tetragonal LiBaGaSb2 (I-4m2, no. 119), recoil-free γ-ray resonance absorption by antimony-121 | r2SCAN+rVV10 | δ_IS (Sb, rel. to InSb): 0.39 mm/s | antimony nuclear quadrupole coupling e²Qq: 12.28 mm/s | zz component of the Sb electric-field-gradient tensor in its principal axis system: -28.0 ×10²¹ V/m² | antimony electric field gradient (EFG) asymmetry parameter: 0.42
trigonal Cs2Sb2B2O7 (P-3m1, no. 164), recoil-free γ-ray resonance absorption by antimony-121 | r²SCAN | δ_IS (Sb, rel. to InSb): -1.06 mm/s | antimony nuclear quadrupole coupling e²Qq: 13.64 mm/s | zz component of the Sb electric-field-gradient tensor in its principal axis system: -31.1 ×10²¹ V/m² | antimony electric field gradient (EFG) asymmetry parameter: 0.00
tetragonal WRh6Sb (P4/mmm, no. 123), recoil-free γ-ray resonance absorption by antimony-121 | r²SCAN | δ_IS (Sb, rel. to InSb): 1.96 mm/s | antimony nuclear quadrupole coupling e²Qq: -2.75 mm/s | zz component of the Sb electric-field-gradient tensor in its principal axis system: 6.26 ×10²¹ V/m² | antimony electric field gradient (EFG) asymmetry parameter: 0.00
Pd5PbSb (P4/mmm), 121Sb Mössbauer spectrum | r²SCAN | δ_IS (Sb, rel. to InSb): 1.94 mm/s | antimony nuclear quadrupole coupling e²Qq: 0.97 mm/s | zz component of the Sb electric-field-gradient tensor in its principal axis system: -2.22 ×10²¹ V/m² | antimony electric field gradient (EFG) asymmetry parameter: 0.00
orthorhombic Fr2NaInSb2 (Ibam, no. 72), recoil-free γ-ray resonance absorption by antimony-121 | r2SCAN+rVV10 | δ_IS (Sb, rel. to InSb): 0.40 mm/s | antimony nuclear quadrupole coupling e²Qq: 9.46 mm/s | zz component of the Sb electric-field-gradient tensor in its principal axis system: -21.6 ×10²¹ V/m² | antimony electric field gradient (EFG) asymmetry parameter: 0.09
cubic TlBa2SbO6 (Fm-3m, no. 225), recoil-free γ-ray resonance absorption by antimony-121 | r²SCAN | δ_IS (Sb, rel. to InSb): 8.04 mm/s | antimony nuclear quadrupole coupling e²Qq: 0.00 mm/s
trigonal BiGeSbO6 (P-31c, no. 163), recoil-free γ-ray resonance absorption by antimony-121 | r²SCAN | δ_IS (Sb, rel. to InSb): 7.94 mm/s | antimony nuclear quadrupole coupling e²Qq: -2.16 mm/s | zz component of the Sb electric-field-gradient tensor in its principal axis system: 4.93 ×10²¹ V/m² | antimony electric field gradient (EFG) asymmetry parameter: 0.00
Mg2Pd5Sb2 (P4/mmm), 121Sb Mössbauer spectrum | r²SCAN | δ_IS (Sb, rel. to InSb): 1.07 mm/s | antimony nuclear quadrupole coupling e²Qq: -6.04 mm/s | zz component of the Sb electric-field-gradient tensor in its principal axis system: 13.8 ×10²¹ V/m² | antimony electric field gradient (EFG) asymmetry parameter: 0.00
hexagonal Ag6InSb (P-6m2, no. 187), recoil-free γ-ray resonance absorption by antimony-121 | r²SCAN | δ_IS (Sb, rel. to InSb): -1.70 mm/s | antimony nuclear quadrupole coupling e²Qq: 2.63 mm/s | zz component of the Sb electric-field-gradient tensor in its principal axis system: -6.00 ×10²¹ V/m² | antimony electric field gradient (EFG) asymmetry parameter: 0.00
monoclinic Sc5SbSe5 (C2/m, no. 12), recoil-free γ-ray resonance absorption by antimony-121 | r²SCAN | δ_IS (Sb, rel. to InSb): 1.52 mm/s | antimony nuclear quadrupole coupling e²Qq: -0.64 mm/s | zz component of the Sb electric-field-gradient tensor in its principal axis system: 1.47 ×10²¹ V/m² | antimony electric field gradient (EFG) asymmetry parameter: 0.18
hexagonal BaNiSbH2 (P6_3/mmc, no. 194), recoil-free γ-ray resonance absorption by antimony-121 | r²SCAN | δ_IS (Sb, rel. to InSb): 0.45 mm/s | antimony nuclear quadrupole coupling e²Qq: -0.49 mm/s | zz component of the Sb electric-field-gradient tensor in its principal axis system: 1.12 ×10²¹ V/m² | antimony electric field gradient (EFG) asymmetry parameter: 0.00